Simulation summary

KAuPSe2S (space group C2/m) was studied in r²SCAN+rVV10, where its Vzz(Se) equals 40.9 ×10²¹ V/m², its EFG asymmetry parameter η at the Se site equals 0.94, its Vzz(S) equals 19.2 ×10²¹ V/m², its EFG asymmetry parameter η at the S site equals 0.10, its S NQCC (absolute value) equals 32.1 MHz and its position of the highest-frequency peak in the sulfur NQR spectrum equals 16.1 MHz.
Ti3Ni4Zn2 (space group P-3m1) was studied in DFT (r2SCAN), where its volume-normalized absorption cross section of a small nanosphere in water (400–700 nm) equals 11 μm²/μm³ and its volume-normalized absorption cross section of a small nanosphere in water (700–1350 nm) equals 5.5 μm²/μm³.